Calculated properties

Formula, Symmetry, Method, Remark, Result, measured
tetragonal GaPd2SbZr2, I-42d, r²SCAN, signs depend on the cell's orientation, piezoelectric constant d14 -4.5 pC/N; piezoelectric constant d36 -3.8 pC/N, -
monoclinic O9V2Zn4, P2_1, r²SCAN, signs depend on the cell's orientation, piezoelectric constant d34 4.7 pC/N; piezoelectric constant d36 -7.8 pC/N, -
monoclinic O9P3Y, Cc, r²SCAN, signs depend on the cell's orientation, piezoelectric constant d31 -0.6 pC/N; piezoelectric constant d32 1.8 pC/N; piezoelectric constant d33 -1.9 pC/N; piezoelectric constant d35 -3.2 pC/N, -
InCrSbO6, P42nm, r²SCAN+U and HSE06, signs depend on the cell's orientation, piezoelectric constant d15 10.7 pC/N; piezoelectric constant d31 0.5 pC/N; piezoelectric constant d33 -0.8 pC/N, -
LT-Mo2O8Zr, -, r²SCAN, signs depend on the cell's orientation, piezoelectric constant d15 16.5 pC/N; piezoelectric constant d24 1.4 pC/N; piezoelectric constant d31 2.8 pC/N; piezoelectric constant d32 0.3 pC/N; piezoelectric constant d33 3.6 pC/N, -
rhombohedral P2Se6Si, R3, r²SCAN+rVV10 and r²SCAN, signs depend on the cell's orientation, piezoelectric constant d11 0.1 pC/N; piezoelectric constant d14 -4.6 pC/N; piezoelectric constant d15 5.5 pC/N; piezoelectric constant d22 -2.2 pC/N; piezoelectric constant d31 -0.1 pC/N; piezoelectric constant d33 0.5 pC/N, -
monoclinic Ga3N4Sc, Cm, r²SCAN, signs depend on the cell's orientation, piezoelectric constant d31 -2.8 pC/N; piezoelectric constant d32 1.2 pC/N; piezoelectric constant d33 1.2 pC/N; piezoelectric constant d35 -1.2 pC/N, -
orthorhombic AlNO2Zn2, Cmc2_1, r²SCAN, signs depend on the cell's orientation, piezoelectric constant d15 7.8 pC/N; piezoelectric constant d24 6.5 pC/N; piezoelectric constant d31 3.5 pC/N; piezoelectric constant d32 2.9 pC/N; piezoelectric constant d33 -5.2 pC/N, -
tetragonal AlLaO4Sr, I4mm, r²SCAN, signs depend on the cell's orientation, piezoelectric constant d15 3.8 pC/N; piezoelectric constant d31 3.3 pC/N; piezoelectric constant d33 -8.8 pC/N, -
orthorhombic BaGa4O8Sr, Imm2, r²SCAN, signs depend on the cell's orientation, piezoelectric constant d15 4.9 pC/N; piezoelectric constant d24 -2.2 pC/N; piezoelectric constant d31 1.9 pC/N; piezoelectric constant d32 5.8 pC/N; piezoelectric constant d33 -12.4 pC/N, -
monoclinic AgGaSSe, Cc, r²SCAN, signs depend on the cell's orientation, piezoelectric constant d31 -0.1 pC/N; piezoelectric constant d32 0.3 pC/N; piezoelectric constant d33 0.7 pC/N; piezoelectric constant d35 3.5 pC/N, -
monoclinic O4ScY, Cm, r²SCAN, signs depend on the cell's orientation, piezoelectric constant d31 2.1 pC/N; piezoelectric constant d32 -2.0 pC/N; piezoelectric constant d33 0.2 pC/N; piezoelectric constant d35 1.0 pC/N, -
AlSb, F-43m, r²SCAN+rVV10 and r²SCAN, signs depend on the cell's orientation, piezoelectric constant d14 -2.2 pC/N, piezoelectric coefficient d14 1.64 pC/N